| crystal | space group | theory | result |
|---|---|---|---|
| NbNaSe₃ | R3̄, rhombohedral | vdW-DF-cx | volume of the unit cell (hexagonal axes, Z = 6) 777.4 Å³ |
| V₅K₃O₁₄ | P1̄, triclinic | r2SCAN+rVV10 | volume of the unit cell (Z = 2) 627.0 Å³ |
| In2CO | R-3m | GGA-PBEsol | volume of the unit cell (hexagonal axes) 351.9 Å³; number of formula units Z 6 |
| NiLaGe₃ | Cmmm, orthorhombic | r²SCAN | volume of the unit cell (20 atoms) 387.4 Å³ |